Fr2PbF8 in C2/m, monoclinic / DFT-r2SCAN / cell volume per atom 29.8 Å³ per atom
BaEuGa4O8 in Imm2 / DFT-r2SCAN / cell volume per atom 14.6 Å³ per atom
ZrTiCSe in P-6m2 / DFT-r2SCAN / cell volume per atom 15.0 Å³ per atom
CaAl2C2 in P-3m1, trigonal / DFT-r2SCAN / cell volume per atom 13.0 Å³ per atom